Computed values

At the r²SCAN level, the (110) surface of marcasite-type RuP2 (Pnnm) (ending in P over P and 2 Ru, from the bulk band edges) shows a surface electron affinity of 5.05 eV.
At the r²SCAN level, Cu2 Ge1 Mg1 Se4 (101) (I-42m) (terminated by Cu over Se, from the bulk band edges) shows a surface electron affinity of 4.98 eV.
At the HSE level, Ba1 F6 Mg1 Ni1 (10-11) (P-31c) (terminated by F over Ni and F, from the bulk band edges) shows a surface electron affinity of 1.47 eV.
At the r²SCAN level, the (101) surface of CaWO4 (I41/a) (4.7 Å film) shows a surface electron affinity of 2.00 eV.
According to r2SCAN+U, Ba1 Co1 F6 Mg1 (111) (C2/c) (terminated by F over F and Co, from the bulk band edges) has a surface electron affinity of 2.19 eV.
According to HSE, Ba2 Mo1 O6 Ta1 (100) (Fm-3m) (terminated by Ba2O2 over TaMoO4, from the bulk band edges) has a surface electron affinity of 0.36 eV.
At the HSE level, Al1 Cu1 S1 Te1 (011) (I212121) (terminated by S over Al, from the bulk band edges) shows a surface electron affinity of 4.29 eV.
At the r²SCAN level, Ba1 O6 (22-1) (C2/c) (terminated by O over half a layer of O, 2 O, half a layer of O and BaO, from the bulk band edges) shows a surface electron affinity of 4.48 eV.
At the HSE level, barium manganese fluoride (010) (Cmc21) (7.5 Å slab) (remark: not the ground state) shows a surface electron affinity of 1.47 eV.
According to r2SCAN+rVV10, PbC2O4·2H2O (010) (Pnma) (terminated by 2 O over CH2, from the bulk band edges) has a surface electron affinity of 3.74 eV.
According to HSE, the (100) surface of In2AlAs3 (I-4m2) (ending in In2AlAs3 over In2AlAs3, from the bulk band edges) has a surface electron affinity of 4.22 eV.
Experiment gives CsK2Sb (Fm-3m) a surface electron affinity of 1.1 eV. According to LAK, cubic potassium cesium antimonide (110) (9.1 Å slab) has a surface electron affinity of 2.48 eV.
According to HSE, ordered GaSb0.5P0.5 (101) (I-42d) (terminated by Ga over P, from the bulk band edges) has a surface electron affinity of 3.87 eV.
At the r²SCAN level, Ag6 Ba1 F12 (0001) (R-3m) (terminated by Ag6 Ba1 F12 over Ag6 Ba1 F12, from the bulk band edges) shows a surface electron affinity of 5.81 eV.
According to r²SCAN, lithium perrhenate (010) (P-1) (terminated by half a layer of O over LiO (out of Li2ReO2), Re, O and O, from the bulk band edges) has a surface electron affinity of 3.84 eV.
According to r²SCAN, Al1 N3 Sr3 (001) (P21/c) (terminated by Sr over N, from the bulk band edges) has a surface electron affinity of -0.05 eV.
At the r2SCAN+D3(BJ)-ATM level, an O-on-S substitution (O_S) in a sheet of Mo2 S1 Se2 Te1 (1 in every 6 substituted) (remark: doubtful) shows an electron affinity of 4.09 eV.
At the r2SCAN+U level, Fe1 Hf1 O6 Sb1 (100) (P42nm) (terminated by 3 O over FeHfSb, from the bulk band edges) shows a surface electron affinity of 5.82 eV.
At the vdW-DF3-opt2 level, N2 Sr1 Ti1 (100) (P4/nmm) (13.5 Å slab) shows a surface electron affinity of 2.50 eV.
At the r²SCAN level, the (110) surface of CaTiO3 (Cmcm) (ending in 2 O over O, from the bulk band edges) shows a surface electron affinity of 4.02 eV.
According to HSE, the (10-11) surface of YF3 (P-3c1) (ending in 2 F over F, from the bulk band edges) has a surface electron affinity of 1.67 eV.
According to HSE, the (100) surface of AgCd2GaO4 (I-42m) (12.8 Å film) has a surface electron affinity of 6.21 eV.
According to rVV10, a nanosheet of F6 Fe1 Y1 (C2/m) (1 layer thick) has a surface electron affinity of 6.77 eV.
Experimentally, ZnTe (F-43m) has a surface electron affinity of 3.5 eV (approximate value). At the r2SCAN+rVV10 level, zinc-blende ZnTe (100) (terminated by half a layer of Zn over Te, from the bulk band edges) shows a surface electron affinity of 3.32 eV.